DFT results

Ba$_{2}$Sc$_{2}$Mg$_{15}$ (space group R$\bar{3}$m); r2SCAN; site moments (Sc): 0.44 μB
PdPtF6 (space group P21/c); r2SCAN; site moments (Pd): 1.38 μB; site moments (Pt): 0.06 μB
Sc$_{2}$TaCo$_{9}$ (space group R$\bar{3}$m); r2SCAN; site moments (Sc): -0.37 μB; site moments (Ta): -0.46 μB
Co$_{2}$Al (space group Cmmm); r2SCAN; site moments (Al): -0.06 μB